DFT results

Sc2HfCo5B2 (P4/mbm, tetragonal) was studied in r²SCAN, where its resistivity times mean free path along worst axis equals 77.7 ×10⁻¹⁶ Ω m² and its spin polarisation of current equals 23 %.
Within r²SCAN, Mn5B2As (I4/mcm, tetragonal) is found to have a site moments (B) of -0.17 μB and a site moments (As) of -0.11 μB.
LaYNi2Si2 (P-3m1, trigonal) was studied in r²SCAN, where its interband ε2 (3 eV) equals 7.8 and its interband ε2 (5 eV) equals 7.1.
Within r²SCAN, BiPt2O4 (I41/a) is found to have a mean Bader charge (Bi) of 2.03 e, a mean Bader charge (Pt) of 1.03 e and a mean Bader charge (O) of -1.02 e.
MgMn6Nb4O18 (P3, trigonal) was studied in r2SCAN+U, where its energy above hull equals 86 meV/atom and its density equals 4.92 g/cm³.
Within r2SCAN+U, Cu2Mn3Cr(PO4)6 (P1, triclinic) is found to have an energy above hull of 47 meV/atom and a density of 3.63 g/cm³.
Within r²SCAN, Sr2ScRuO6 (C2/m, monoclinic) is found to have a volume of 13 Å³/atom.
Within r²SCAN, Mg3Au (P6_3cm, hexagonal) is found to have a density of 5.64 g/cm³.
Within r²SCAN, YCoAl2 (Cmcm, orthorhombic) (ε_[100] = +1.5%, uniaxial) is found to have a lattice constant a of 4.063 Å, a lattice constant b of 10.10 Å, a lattice constant c of 6.910 Å, a density of 4.726 g/cm³, a mean distance to the nearest neighbour of 2.525 Å and a shortest distance from Al to its first shell of neighbours of 2.449 Å.
Within HSE, LaSbTe (I4/mmm, tetragonal) is found to have a theoretical band gap of 0.0 eV.
The (100) surface of C6H8Cl2CuN2 (C2/m) (ending in H2Cl over 2 H) was studied in r2SCAN+rVV10, where its moment within spheres of topmost atoms (Cu) equals 0.59 μB.
scheelite RbRuO4 was studied in r²SCAN, where its energy above hull equals 0.0 meV/atom, its cohesive energy equals 4.29 eV/atom and its density equals 3.71 g/cm³.
Within r²SCAN, Ir5InGa4 (P4/mmm, tetragonal) is found to have a bulk modulus of 230 GPa.
Within r2SCAN with HSE06 band edges, V3B2 on a gallium antimonide (100) substrate (remark: this method failed its lab check) is found to have an electron barrier of 0.45 eV and a hole barrier of 0.08 eV.
BaTiN2 (Pbca, orthorhombic) was studied in r²SCAN, where its electronic permittivity by r2SCAN equals 5.99.
Zn substituting for Mg in Mg2Pt9Ni (P4/mmm) (1 in 8) was studied in r²SCAN (remark: doubtful), where its net spin moment of the cell equals 5.062 μB.
Ba2SeF2 (Fddd, orthorhombic) was studied in r2SCAN+rVV10, where its hole mass (along b) equals 0.66 m_e, its hole mass (along a) equals 1.3 m_e and its hole mass (along c) equals 5.3 m_e.
Within r²SCAN, ZrTi2CdIn2 (I4/mmm, tetragonal) is found to have a formation energy of -0.2 eV/atom.
Within r²SCAN, NbV3Ru4 (P4/mmm, tetragonal) is found to have a mean Bader charge (Nb) of 0.95 e, a mean Bader charge (V) of 1.14 e and a mean Bader charge (Ru) of -1.09 e.
Y2GaGe (Amm2, orthorhombic) was studied in r²SCAN, where its mean Bader basin volume (Y) equals 17.6 Å³, its mean Bader basin volume (Ga) equals 27.6 Å³ and its mean Bader basin volume (Ge) equals 30.0 Å³.
Within r²SCAN, NaAl11O17 (R3m) is found to have a mean electron effective mass of 0.47 m_e.
Within r2SCAN+rVV10, NiPt17S36 (P2/m, monoclinic) is found to have a shear modulus of 35 GPa and a Young's modulus of 84 GPa.